Calculated properties

The point defect H_i in ZnS (space group #156) (under the most favorable growth conditions for the defect) was studied in r²SCAN with HSE06 band edges, where its midgap formation energy equals 2.10 eV.
Within r²SCAN with HSE06 band edges, Mg on Cu's site in Cu8SiSe6 (space group Pmn21) (site 2a at 0 0.09 0, in the growth that favours it most) (remark: By its imaginary polar vibration the perfect crystal would distort at 0 K, and these numbers are for the undistorted form) is found to have a midgap formation energy of 0.84 eV.
The point defect Na_Ca in CaO (under the most favorable growth conditions for the defect) was studied in r²SCAN with HSE06 band edges (remark: further charges may be stable), where its midgap formation energy equals -0.94 eV.
Within r²SCAN with HSE06 band edges, the point defect V_F in BaAuSF (space group #67) (under the most favorable growth conditions for the defect) is found to have a midgap formation energy of 1.83 eV.
The point defect F_Te in Ag2HgSnTe2S2 (space group #5) (under the most favorable growth conditions for the defect) was studied in r²SCAN+rVV10 with HSE06 band edges, where its midgap formation energy equals 0.86 eV.
The point defect Li_i in MgCN2 (space group #194) (under the most favorable growth conditions for the defect) was studied in r²SCAN with HSE06 band edges (remark: further charges may be stable), where its midgap formation energy equals 1.21 eV.
Within r²SCAN with HSE06 band edges, the point defect As_i in CuAu-ordered GaAlAs2 (space group #115) (under the most favorable growth conditions for the defect) is found to have a midgap formation energy of 3.33 eV.
Within r²SCAN+rVV10 with HSE06 band edges, Te on I's site in Tc3Se4I (space group P21/c) (in the growth that favours it most) is found to have a midgap formation energy of 0.09 eV.